- BaH2Ni3V2O10 (R-3m), point defect Fe_Ni, 1 out of 6: PBEsol+DMFT (remark: not the ground state) maximum dynamically screened moment of a d shell in the paramagnetic state 3.767 Bohr magnetons, maximum instantaneous local moment of a d shell 3.799 Bohr magnetons
- Sc6CrTe2 (P-62m), point defect S_Te, 1 out of 6: PBEsol+DMFT maximum dynamically screened moment of a d shell in the paramagnetic state 0.398 Bohr magnetons, maximum instantaneous local moment of a d shell 2.181 Bohr magnetons
- LaTiP2 (R-3m): PBEsol+DMFT maximum dynamically screened moment of a d shell in the paramagnetic state 0.179 Bohr magnetons, maximum instantaneous local moment of a d shell 1.553 Bohr magnetons, mass enhancement m*/m 1.156
- MnCo4Te6 (R-3), ε_biax = -2% in the (0001) plane: PBEsol+DMFT (remark: not the ground state) maximum dynamically screened moment of a d shell in the paramagnetic state 2.962 Bohr magnetons, maximum instantaneous local moment of a d shell 3.216 Bohr magnetons
- TiS2 (titanium disulfide) (P42/mnm): PBEsol+DMFT maximum dynamically screened moment of a d shell in the paramagnetic state 0.000 Bohr magnetons, maximum instantaneous local moment of a d shell 1.462 Bohr magnetons
- CuZrP2 (P4/nmm), point defect Co_Cu, 1 out of 8: PBEsol+DMFT maximum dynamically screened moment of a d shell in the paramagnetic state 0.112 Bohr magnetons, maximum instantaneous local moment of a d shell 1.331 Bohr magnetons
- CoSn4 (P4/nbm): PBEsol+DMFT maximum dynamically screened moment of a d shell in the paramagnetic state 0.124 Bohr magnetons, maximum instantaneous local moment of a d shell 1.361 Bohr magnetons, mass enhancement m*/m 1.187
- CoPdB2 (P21/c), uniaxial strain ε = +1% along [010]: PBEsol+DMFT maximum dynamically screened moment of a d shell in the paramagnetic state 0.191 Bohr magnetons, maximum instantaneous local moment of a d shell 1.437 Bohr magnetons, mass enhancement m*/m 1.287
- CrWB4 (P6/mmm): PBEsol+DMFT maximum dynamically screened moment of a d shell in the paramagnetic state 1.156 Bohr magnetons, maximum instantaneous local moment of a d shell 2.167 Bohr magnetons, mass enhancement m*/m 2.331
- Ti3GaVSe8 (R3m): PBEsol+DMFT maximum dynamically screened moment of a d shell in the paramagnetic state 2.018 Bohr magnetons, maximum instantaneous local moment of a d shell 2.505 Bohr magnetons
- spinel MnV2O4, in the ZnV2O4 lattice: PBEsol+DMFT maximum dynamically screened moment of a d shell in the paramagnetic state 4.775 Bohr magnetons, maximum instantaneous local moment of a d shell 4.799 Bohr magnetons
- NbO2F (niobium dioxyfluoride) (Cc): PBEsol+DMFT maximum dynamically screened moment of a d shell in the paramagnetic state 0.061 Bohr magnetons, maximum instantaneous local moment of a d shell 1.334 Bohr magnetons
- Fe2PtNi3 (P4/mmm), ε_biax = -2.4% in the (001) plane, all other strains zero: PBEsol+DMFT maximum dynamically screened moment of a d shell in the paramagnetic state 2.128 Bohr magnetons, maximum instantaneous local moment of a d shell 2.534 Bohr magnetons
- Co3Pd2 (P-3m1): PBEsol+DMFT maximum dynamically screened moment of a d shell in the paramagnetic state 1.233 Bohr magnetons, maximum instantaneous local moment of a d shell 1.775 Bohr magnetons, mass enhancement m*/m 2.445
- V2Pt3Pd (Cmmm): PBEsol+DMFT maximum dynamically screened moment of a d shell in the paramagnetic state 0.733 Bohr magnetons, maximum instantaneous local moment of a d shell 2.007 Bohr magnetons, mass enhancement m*/m 1.530
- TiCo7 (Fm-3m), ε_biax = -0.75% in the (001) plane: PBEsol+DMFT maximum dynamically screened moment of a d shell in the paramagnetic state 0.511 Bohr magnetons, maximum instantaneous local moment of a d shell 1.616 Bohr magnetons, mass enhancement m*/m 1.772
- Ca4FeNi2C5 (C2/m), ε_biax = -3% in the (001) plane: PBEsol+DMFT (remark: not the ground state) maximum dynamically screened moment of a d shell in the paramagnetic state 1.393 Bohr magnetons, maximum instantaneous local moment of a d shell 2.032 Bohr magnetons, mass enhancement m*/m 2.591
- Fe2WCSn (P4/mmm), -1% biaxial strain in the (001) plane: PBEsol+DMFT maximum dynamically screened moment of a d shell in the paramagnetic state 1.305 Bohr magnetons, maximum instantaneous local moment of a d shell 2.038 Bohr magnetons, mass enhancement m*/m 3.518
- rutile vanadium dioxide (P42/mnm): PBEsol+DMFT maximum dynamically screened moment of a d shell in the paramagnetic state 0.650 Bohr magnetons, maximum instantaneous local moment of a d shell 1.573 Bohr magnetons
- Re3Pd5 (Cmmm): PBEsol+DMFT maximum dynamically screened moment of a d shell in the paramagnetic state 0.035 Bohr magnetons, maximum instantaneous local moment of a d shell 0.796 Bohr magnetons, mass enhancement m*/m 1.025
- B1 lead sulfide, point defect Mn_Pb, 1 out of 16: PBEsol+DMFT maximum dynamically screened moment of a d shell in the paramagnetic state 4.821 Bohr magnetons, maximum instantaneous local moment of a d shell 4.840 Bohr magnetons
- TiHf4AlC2 (P-6m2): PBEsol+DMFT maximum dynamically screened moment of a d shell in the paramagnetic state 0.156 Bohr magnetons, maximum instantaneous local moment of a d shell 1.675 Bohr magnetons, mass enhancement m*/m 1.083
- LiCo2Si (Fm-3m): PBEsol+DMFT maximum dynamically screened moment of a d shell in the paramagnetic state 0.117 Bohr magnetons, maximum instantaneous local moment of a d shell 1.333 Bohr magnetons, mass enhancement m*/m 1.379
- WCo5 (Cmmm): PBEsol+DMFT maximum dynamically screened moment of a d shell in the paramagnetic state 0.471 Bohr magnetons, maximum instantaneous local moment of a d shell 1.528 Bohr magnetons, mass enhancement m*/m 1.735